Calculated properties

Within r²SCAN+rVV10 with HSE06 band edges, a PtS<sub>2</sub>/PtTeS heterobilayer is found to have an electron barrier from the lower sheet into the upper of 0.922 eV.
a Mo<sub>x</sub>W<sub>1−x</sub>Te<sub>2</sub> (x = 0.5)/In2Se3-oct heterobilayer was studied in r²SCAN+rVV10 with HSE06 band edges (remark: unreliable, as it has next to no gap), where its electron barrier from the lower sheet into the upper equals 1.477 eV.
Mo0.25W0.75Te2 on PtSTe was studied in r²SCAN+rVV10 with HSE06 band edges, where its electron barrier from the lower sheet into the upper equals 0.0784 eV.
a WSSe/HfSe<sub>2</sub> heterobilayer was studied in r²SCAN+rVV10 with HSE06 band edges, where its electron barrier from the lower sheet into the upper equals 1.40 eV.
Within r²SCAN+rVV10 with HSE06 band edges, a ZrS<sub>2</sub>/ZrSeS heterobilayer is found to have an electron barrier from the lower sheet into the upper of -0.138 eV.
Within r²SCAN+rVV10 with HSE06 band edges, a PtTeS/PtTe<sub>2</sub> heterobilayer (remark: unreliable, as it has next to no gap) is found to have an electron barrier from the lower sheet into the upper of -0.740 eV.
Within r²SCAN+rVV10 with HSE06 band edges, a ZrSSe/MoTe<sub>2</sub> heterobilayer (remark: unreliable, as it has next to no gap) is found to have an electron barrier from the lower sheet into the upper of -1.09 eV.